| compound | symmetry | theory | reflectance (450 nm) [%] | reflectance (550 nm) [%] | reflectance (633 nm) [%] | reflectance (650 nm) [%] |
|---|---|---|---|---|---|---|
| LaIr2Al3 | P6/mmm | r²SCAN | 40 | 44 | 53 | 55 |
| Ga5Pd2Sc5 | Immm, No. 71 | r²SCAN | 54 | 53 | 53 | 53 |
| IrRhGe4 | C2/c, No. 15 | r²SCAN | 47 | 54 | 63 | 64 |
| Pt3Cu2Ga | Cmmm | r²SCAN | 55 | 55 | 58 | 59 |
| Ru5Nb2HfB2 | Cmmm, No. 65 | r²SCAN | 58 | 56 | 57 | 57 |
| CuPt4Y2Si3 | P-4m2, No. 115 | r²SCAN | 39 | 48 | 51 | 51 |
| AlPt3Sr2Si4 | P-4m2, No. 115 | r²SCAN | 38 | 47 | 59 | 61 |
| GaPt2Sc6 | Immm, No. 71 | r²SCAN | 46 | 52 | 55 | 56 |
| Bi2Ca | Cmcm, No. 63 | r²SCAN+rVV10 | 56 | 56 | 61 | 63 |
| Ca3AgGa2 | P4/mmm | r²SCAN | 51 | 66 | 71 | 72 |
| Bi2Au4CaBa | R-3m, No. 166 | r²SCAN+rVV10 | 45 | 57 | 64 | 64 |
| PtPd6Ge | Cmmm, No. 65 | r²SCAN | 57 | 60 | 64 | 64 |
| Zr3Ta | Pmmn | r²SCAN | 53 | 51 | 56 | 58 |
| Co3Fe5 | P4/mmm, No. 123 | r²SCAN | 50 | 51 | 54 | 54 |
| Zn2LaBaGe2 | P-3m1, No. 164 | r²SCAN | 40 | 42 | 50 | 50 |
| Pd4Zr3P4 | Pm, No. 6 | r²SCAN | 46 | 50 | 51 | 50 |
| Sc4Sb2PSe | P2/m, No. 10 | r²SCAN | 42 | 37 | 36 | 37 |
| Ga2Ni3La2 | Cmcm, No. 63 | r²SCAN | 53 | 55 | 56 | 57 |
| Ti2NbAl3 | Cmmm | r²SCAN | 50 | 50 | 51 | 51 |
| HfTiPd4 | C2/m | r²SCAN | 48 | 44 | 45 | 45 |
| BiInMg2 | P4/mmm, No. 123 | r²SCAN+rVV10 | 72 | 67 | 62 | 62 |
| NiHfP | P-6m2, No. 187 | r²SCAN | 43 | 39 | 42 | 45 |
| ZnAuRuSc | Pmmm, No. 47 | r²SCAN | 51 | 55 | 60 | 61 |
| Ga6Zn6Ca | Immm, No. 71 | r²SCAN | 80 | 79 | 79 | 80 |
| BiAu2Pd3 | Cmmm, No. 65 | r²SCAN | 59 | 61 | 59 | 59 |
| Sn3AuPt4Ba2 | P-4m2, No. 115 | r²SCAN | 46 | 54 | 57 | 57 |
| InEu3O | Pm-3m, No. 221 | r²SCAN+rVV10 | 43 | 47 | 41 | 40 |
| Rh2MnAl | P4/mmm | r²SCAN | 44 | 48 | 51 | 52 |
| Sc5Si2Sb2 | Cmce, No. 64 | r²SCAN | 42 | 43 | 47 | 48 |
| Ir3Te4Se2 | C2/m | r²SCAN | 50 | 45 | 46 | 47 |
| AlNi3B | P63/mmc, No. 194 | r²SCAN | 41 | 33 | 47 | 50 |
| AgNiLa2C | P4/mmm, No. 123 | r²SCAN | 45 | 56 | 49 | 49 |